At the r2SCAN+U+rVV10 level, CsBiCo2Br8 [R-3] shows a Curie Weiss temperature of -3.4 K. At the r²SCAN level, Ca2MnN3 [P-1] (600 K) shows a lattice thermal conductivity within one 100 nm grain (a) of 1.4 W/(m K), a lattice thermal conductivity within one 100 nm grain (b) of 2.3 W/(m K) and a lattice thermal conductivity within one 100 nm grain (c) of 2.4 W/(m K). At the r²SCAN level, PrZnSbO [P4/nmm] (at 300 K) shows a median free path (heat carriers) of 13 nm, a median speed (heat carriers) of 2.0 km/s and a median lifetime (heat carriers) of 7.3 ps. According to r²SCAN, Hf3Zr3FeGa2 [P-62m] has a states at the Fermi level of 1.10 per eV per atom. According to r²SCAN, Ba3Au2Ge2 [Immm] has a resistivity times mean free path along worst axis of 45.6 ×10⁻¹⁶ Ω m². According to r2SCAN+rVV10, P4S3 [R3m] has a density of 2.17 g/cm³, an energy above competing phases of 5 meV/atom and a cohesive energy of 3.50 eV/atom. As measured, P4S3 (Pnma) has a density of 2.03 g/cm³ (290 K, specific gravity at 17 C). According to GGA-PBEsol, KInSe2 [C2/c] has an energy of formation of -0.88 eV per atom. According to r2SCAN+rVV10, Cd(0001) on TiO2-ended BaTiO3(001) (cubic perovskite structure) has a spacing of 2.58 Å.